WC run on Zr2Mo3Cr [R-3m] finished: cell volume V (hexagonal axes) = 309.0 Å³, number of atoms in the cell = 18
PET-OMat-S (machine-learned potential) run on Co2Ge [Pnma] finished: unit cell volume = 139.0 Å³, number of atoms in the cell = 12
r2SCAN run on monoclinic RuPSe [#14] finished: volume of the unit cell = 196.8 Å³, number of atoms in the cell = 12
r²SCAN+rVV10 run on trigonal Th2NCl2 [#164] finished: cell volume (Z = 1) = 115.1 Å³, volume per atom = 23.01 Å³
PBE run on rock-salt PaC finished: unit cell volume (8 atoms) = 131.1 Å³, volume per atom = 16.39 Å³
SCAN+rVV10 run on TiSi3C4 [R3m] finished: cell volume V (hexagonal axes, Z = 3) = 262.8 Å³, volume per atom = 10.95 Å³
r2SCAN run on beta-cristobalite SiO2 [#122] finished: volume of the unit cell = 180.4 Å³, number of formula units Z = 4
PBEsol run on CsRbPb2Cl6 [Pmn21] finished: cell volume = 628.7 Å³, number of formula units Z = 2
PBEsol run on Hf3AlP [Cmcm] finished: cell volume V (20 atoms) = 385.9 Å³
r2SCAN run on rhombohedral ZnGeF6 [#148] finished: unit cell volume (hexagonal axes, Z = 3) = 282.7 Å³
OFR2 run on tetragonal SnPb2CGe2 [#119] finished: cell volume V (12 atoms) = 309.5 Å³, volume per atom = 25.79 Å³
r2SCAN run on monoclinic Rh3Al4 [#12] finished: cell volume V = 204.4 Å³, number of formula units Z = 2
r2SCAN run on tetragonal V2Ir3Zn [#123] finished: unit cell volume (Z = 1) = 82.50 Å³, volume per atom = 13.75 Å³
SCAN run on K2CuIn3Se6 [C2/c] finished: cell volume V (Z = 8) = 2806 Å³
r²SCAN+rVV10 run on RbGdPdO3 [C2/m] finished: unit-cell volume (24 atoms) = 376.3 Å³, volume per atom = 15.68 Å³
PBEsol run on orthorhombic VCu3 [#59] finished: conventional cell volume (8 atoms) = 94.07 Å³